Calculated properties

[GGA-PBEsol] Ce2NAs in P3m1, no. 156 (remark: another spin order may be lower): total spin moment = 1.99 μB per formula unit
[r²SCAN] AcSiO2N in Cmc2_1, no. 36: total spin moment = 0.00 μB per formula unit
[PBEsol+SOC] Mn4RhAu3 in I4/mmm, no. 139 (remark: not the ground state): total spin moment = 16.49 μB per formula unit
[r²SCAN] Sr3RhSn3 in C2/m, no. 12: total spin moment = 0.00 μB per formula unit
[GGA-PBEsol] Cr2TiTaN4 in Cm, no. 8: total spin moment = 0.02 μB per formula unit
[HSE] BiCd2O2(AsO4) in Cmc2_1, no. 36: total spin moment = 0.00 μB per formula unit
[r²SCAN] K2UPuN4 in P2/m, no. 10: total spin moment = 4.0 μB per formula unit
[HSEsol] CuCd8In15Br32 in Cm, no. 8: total spin moment = 0.00 μB per formula unit
[GGA-PBE] Fe2CoNi in P4/mmm, no. 123: total spin moment = 7.93 μB per formula unit
[r²SCAN] Sr3CuRhO6 in C2/c, no. 15: total spin moment = 0.00 μB per formula unit
[r2SCAN+rVV10] Sr2RuC18H18Br6 in P-3, no. 147: total spin moment = 0.00 μB per formula unit
[r2SCAN+U] FeNbBr6 in P1, no. 1: total spin moment = 3.00 μB per formula unit
[r²SCAN] ScRhSiH in Pnma, no. 62: total spin moment = 0.00 μB per formula unit
[r2SCAN+rVV10] CaPbTe2 in R-3m: total spin moment = 0.00 μB per formula unit
[r2SCAN+rVV10] Ba3AlO3NH2 in Fmm2, no. 42: total spin moment = 0.00 μB per formula unit
[r2SCAN+rVV10] Mg2Al2Se5 in R-3m, no. 166: total spin moment = 0.00 μB per formula unit
[optB88-vdW] Fe5Ga in C2/m, no. 12: total spin moment = 11.16 μB per formula unit
[r²SCAN] NiSnO2 in P6_3/mmc, no. 194 (remark: not the ground state): total spin moment = 1.85 μB per formula unit
[AM05] BaSrScRuO6 in F-43m, no. 216 (remark: not the ground state): total spin moment = 2.37 μB per formula unit
[r2SCAN+rVV10] kieserite (MgSO4·H2O): total spin moment = 0.00 μB per formula unit
[r²SCAN] BaTl3 in Cmcm, no. 63: total spin moment = 0.00 μB per formula unit
[GGA-PBEsol] Co2PdPtNi8 in C2/m (remark: another spin order may be lower): total spin moment = 9.36 μB per formula unit
[r2SCAN+rVV10] SrLaCu2 in R3m: total spin moment = 0.00 μB per formula unit
[r²SCAN] Li2IrAl in F-43m, no. 216: total spin moment = 0.00 μB per formula unit
[r2SCAN+rVV10] Cs3MnS4 in P-6, no. 174: total spin moment = 0.00 μB per formula unit
[r2SCAN+rVV10] KNaH2 in R-3m: total spin moment = 0.00 μB per formula unit
[r²SCAN] LaYPd2As2O2 in P4mm, no. 99: total spin moment = 0.00 μB per formula unit
[optB86b-vdW] ThSnO2F2 in P4mm, no. 99: total spin moment = 0.00 μB per formula unit
[r2SCAN+rVV10] Tl2BeCl4 in P2_1/m, no. 11: total spin moment = 0.00 μB per formula unit
[r²SCAN] LaNi4Zn8 in I4/mmm, no. 139: total spin moment = 0.00 μB per formula unit
[r²SCAN] Mn4Co8Ga3Ge in R-3m (remark: the magnetic order is undecided): total spin moment = 18.07 μB per formula unit
[GGA-PBE] EuAg5 in P6/mmm: total spin moment = 7.16 μB per formula unit